Simulation summary

r²SCAN+rVV10 predicts that W2Te3 (space group R-3) has a unit-cell volume (hexagonal axes, 45 atoms) of 1140 Å³. DFT-PBE predicts that Y3GaN4 (space group P3m1) has a unit-cell volume of 133.0 Å³ and a number of formula units Z of 1. MACE-MPA-0 (machine-learned potential) predicts that CaCdCoAs2 (space group I-4m2) has a unit-cell volume of 204.5 Å³, a number of formula units Z of 2 and a volume per atom of 20.45 Å³. r²SCAN+rVV10 gives Rb2SeBr2Cl4 (space group I4/mmm) a unit-cell volume of 517.9 Å³ and a number of atoms in the cell of 18. DFT-PBEsol predicts that Nb5Ru (space group Cmmm) has a unit-cell volume of 200.5 Å³ and a number of formula units Z of 2. r²SCAN+rVV10 predicts that brannerite-type manganese metavanadate has a unit-cell volume of 196.1 Å³, a number of formula units Z of 2 and a volume per atom of 10.90 Å³. DFT-PBE gives S3MoO12 (space group R-3) a unit-cell volume (hexagonal axes) of 500.1 Å³, a number of formula units Z of 3 and a volume per atom of 10.42 Å³. DFT-PBEsol predicts that W2MoO9 (space group Cmmm) has a unit-cell volume of 358.5 Å³, a number of atoms in the cell of 24 and a volume per atom of 14.94 Å³. DFT (LDA) predicts that SnWS4 (space group Cm) has a unit-cell volume of 232.4 Å³ and a number of atoms in the cell of 12. r²SCAN+rVV10 gives YScBiSe (space group R3m) a unit-cell volume (hexagonal axes) of 305.3 Å³ and a number of formula units Z of 3. DFT (r2SCAN) gives BaPdPb3 (space group I4mm) a unit-cell volume (10 atoms) of 300.5 Å³. DFT-PBEsol gives SrLaAuGe (space group F-43m) a unit-cell volume (Z = 4) of 418.6 Å³. hybrid DFT (HSE06) predicts that LiAl2 (space group Fm-3m) has a unit-cell volume (12 atoms) of 209.6 Å³. DFT-PBEsol predicts that MgGaP (space group P4/nmm) has a unit-cell volume (6 atoms) of 114.1 Å³. MACE-MPA-0 (machine-learned potential) gives Mg3Zn2Se2Te3 (space group Imm2) a unit-cell volume of 596.7 Å³, a number of formula units Z of 2 and a volume per atom of 29.83 Å³. DFT (r2SCAN) gives MgTiVO4 (space group P4_122) a unit-cell volume of 300.7 Å³ and a number of formula units Z of 4. DFT (r2SCAN) gives Fe5AlSi4 (space group P4/mmm) a unit-cell volume (Z = 1) of 103.7 Å³. DFT (r2SCAN) predicts that Cs2PtHg (space group Cmcm) has a unit-cell volume (Z = 4) of 586.6 Å³. PET-OMat-S (machine-learned potential) gives Fe3NiSb3As5 (space group Pm) a unit-cell volume of 210.7 Å³ and a number of atoms in the cell of 12. DFT (r2SCAN) predicts that Pd2CoSi (space group Pnma) has a unit-cell volume of 219.7 Å³ and a number of formula units Z of 4. r²SCAN+U+rVV10 gives K3NaFeCl6 (space group C2/c) a unit-cell volume of 1116 Å³ and a number of formula units Z of 4. vdW-DF-cx predicts that α-TiAu has a unit-cell volume of 66.00 Å³ and a number of atoms in the cell of 4. DFT (r2SCAN) predicts that La4Ge3 (space group I-43d) has a unit-cell volume (28 atoms) of 828.5 Å³ and a volume per atom of 29.59 Å³. DFT (r2SCAN) gives Lu2Hf2N3 (space group R-3m) a unit-cell volume (hexagonal axes) of 297.6 Å³, a number of atoms in the cell of 21 and a volume per atom of 14.17 Å³. DFT (r2SCAN) gives 1T-NbS2 (space group P-3m1) a unit-cell volume of 61.08 Å³ and a number of formula units Z of 1. optB88-vdW gives SrCaTe2 (space group P4/mmm) a unit-cell volume (4 atoms) of 140.3 Å³. DFT (r2SCAN) predicts that Eu2H5 (space group I4_1/amd) has a unit-cell volume of 324.2 Å³ and a number of atoms in the cell of 28. DFT (LDA) predicts that InSeF (space group C2/m) has a unit-cell volume of 245.6 Å³, a number of formula units Z of 4 and a volume per atom of 20.46 Å³. DFT-PBEsol predicts that Mn8AsSe7 (space group P-6m2) has a unit-cell volume (Z = 1) of 270.2 Å³ and a volume per atom of 16.89 Å³. DFT (r2SCAN) gives La2Co2O5 (space group C2/c) a unit-cell volume (36 atoms) of 462.7 Å³. DFT-PBEsol predicts that CdHgZn2S4 (space group Ama2) has a unit-cell volume of 704.7 Å³, a number of formula units Z of 4 and a volume per atom of 22.02 Å³. GAM predicts that ZrNi3B (space group Pm-3m) has a unit-cell volume of 60.13 Å³ and a number of atoms in the cell of 5.